First-principles data

Crystal	Space group	Functional	Result
rock-salt lanthanum monosulfide	Fm-3m	WC	cell volume V 196.6 Å³; number of atoms in the cell 8
Cr2N	Pnnm	DFT (PBE)	volume of the unit cell 58.32 Å³; number of formula units Z 2
CoFeTi2	P4/mmm	DFT (PBEsol)	unit cell volume 50.02 Å³; number of atoms in the cell 4
ScMg15YSi7O32	Cm	r2SCAN0	conventional cell volume (112 atoms) 1082 Å³
W2SO5	P4mm	PBE0	unit cell volume (8 atoms) 152.9 Å³
Fe3Ir5B2	P4/mbm	DFT (r2SCAN)	unit cell volume 250.2 Å³; number of atoms in the cell 20
ScLuAs2O8	I-4	mBEEF	conventional cell volume (Z = 2) 262.2 Å³; volume per atom 10.92 Å³
Ti2YLa2N6	I4/mmm	DFT (r2SCAN)	volume of the conventional unit cell 305.6 Å³; number of formula units Z 2
GaSc2YN4	C2/m	DFT (PBEsol)	unit cell volume 186.3 Å³; number of atoms in the cell 16
As4SeS	P-3m1	optB88-vdW	unit cell volume 271.1 Å³; number of atoms in the cell 12
Sn4Ge3Si5	Cm	DFT (PBEsol)	cell volume V (Z = 2) 638.5 Å³
Nb3HfSe2	Cm	DFT (r2SCAN)	conventional cell volume (Z = 6) 726.8 Å³
Bi2TeO6	Aea2	DFT (r2SCAN)	volume of the unit cell (36 atoms) 485.0 Å³; volume per atom 13.47 Å³
Pt2TiZn	Fm-3m	DFT (r2SCAN)	cell volume V (Z = 4) 239.3 Å³
Cd4S3Se	Amm2	DFT (PBE)	conventional cell volume 431.9 Å³; number of formula units Z 2
LaY6SbO12	R-3	SevenNet-0 (machine-learned potential)	volume of the conventional unit cell (hexagonal axes) 951.4 Å³; number of atoms in the cell 60